First-principles data

With r²SCAN, we obtain for BaRuSn3 [#107] a K0 of 66 GPa.
With r²SCAN, we obtain for Y2GaAs [Cmcm] a K0 of 75 GPa.
Calculations on Ti2Au [#139] with PBEsol yield a K0 of 150 GPa.
With r²SCAN, we obtain for LiTl3Mo2O8 [P63mc] a K0 of 36 GPa.
With r²SCAN+rVV10, we obtain for C5H11O6P [#2] a K0 of 13 GPa.
Calculations on Sr2ZrRuO6 [Fm-3m] with PBEsol yield a K0 of 181 GPa.
Calculations on Ag2HgGeTe4 [P-42c] with r²SCAN+rVV10 yield a K0 of 46 GPa.
With r²SCAN, we obtain for Mn3GeC [#140] a K0 of 143 GPa.